Computed values

* MgPbBi2 (P4/mmm): PBEsol average volume per atom 28 A^3/atom
* orthorhombic LiCN (lithium cyanide) (Pnma): r2SCAN energy above the ground-state hull 308 meV atom⁻¹, energy of cohesion 4.99 eV atom⁻¹, crystallographic density Dx 1.05 g cm⁻³ [experiment: density 1.0755 g/cm³ (orthorhombic)]
* Mg4SnTe5 (Immm): r2SCAN lowest q = 0 optical phonon frequency ν_opt (minus sign if imaginary) 52.23 1/cm
* Fe3SnGe2 (P6/mmm): r2SCAN minimum Fe–Ge interatomic distance 2.51 Å, minimum Fe–Sn interatomic distance 2.60 Å
* rhombohedral SrLaAsSe (R3m), Bi-on-Se substitution (Bi(Se)), 1/7 substitution: BLYP (remark: doubtful) calculated widest band gap in the vicinity of the Fermi level 0.632 eV
* NbO(100) deposited on Rb2O(100): r2SCAN+rVV10 with HSE06 band edges (remark: this method failed a lab check: a barrier's change between two metals on one substrate) Schottky barrier to the conduction band 2.10 eV, Schottky barrier to the valence band 0.65 eV
* orthorhombic Bi2GeO5 (Cmc21): DD-RSH-CAM with spin-orbit coupling calculated DD-RSH-CAM minimum direct gap minus fundamental gap 0.08 eV
* tetragonal Li4RhPdCd2 (P-4m2): r2SCAN electric field gradient Vzz at Rh -0.05 ×10²¹ V/m², η of the EFG at Rh 0.00, electric field gradient Vzz at Cd 2.54 ×10²¹ V/m², η of the EFG at Cd 0.76
* monoclinic La4ReBr5 (C2/m): HSE06 calculated band gap with SOC 0.23 eV, calculated smallest direct gap including spin–orbit coupling (SOC) 0.23 eV
* hexagonal YCo3Ni2 (P6/mmm): r2SCAN heat of formation -0.1 eV atom⁻¹
* orthorhombic KCoZrS3 (Cmcm): r2SCAN VB1–VB2 splitting in the spin channel of the VBM 0.08 eV
* Ti8CdB14Sb (P3m1): r2SCAN heat of formation -1.0 eV atom⁻¹
* monoclinic Li3LuAt6 (C2): HSE06 birefringence at 193 nm from the HSE06 band structure 0.230, n(193 nm, HSE06) 2.50
* CdGeN2 (Pna21), (100) surface, ending in N over CdGe, from the bulk band edges: r2SCAN E_vac − E_VBM 5.9 eV
* rhombohedral Zn2HfGeO6 (R3): SevenNet-0 (machine-learned potential) B0 146 GPa
* monoclinic MnB4 (manganese tetraboride) (P21/c): vdW-DF3-opt2 C33 538 GPa, C44 237 GPa, C66 232 GPa
* alpha-calcium tetraborate: HSEsol calculated energy gap 7.5 eV
* Bi2PoSe2 (R-3m): HSE06+D3 calculated smallest direct gap 0.67 eV, crystallographic density Dx 8.82 g cm⁻³, E_hull (compound itself excluded from the hull) 82 meV atom⁻¹
* monoclinic SrAgCuSe2 (C2/m): r2SCAN electronic band gap at the r2SCAN level without SOC 0.76 eV
* tetragonal Y4RuIr3 (I4/mmm): r2SCAN shear elastic modulus 51.4 GPa, modulus of elasticity 137 GPa, negative ratio of transverse to axial strain 0.33, crystallographic density Dx 10.8 g cm⁻³, bulk modulus of elasticity 135 GPa, universal elastic anisotropy index 0.17
* Mg2VO3(PO4) (Cm): r2SCAN constant-volume specific heat capacity at 298 K 0.767 J g⁻¹ K⁻¹
* orthorhombic Cu2GaF6 (Pnnm): r2SCAN+U magnetization M 0.1 μB/atom
* cubic HoZn (Pm-3m): r2SCAN shear elastic modulus 36.9 GPa, modulus of elasticity 93.9 GPa, negative ratio of transverse to axial strain 0.27, crystallographic density Dx 8.72 g cm⁻³, bulk modulus of elasticity 68.6 GPa, universal elastic anisotropy index 0.68
* monoclinic In5GaAs2P2Sb2 (C2): PBEsol B0 55 GPa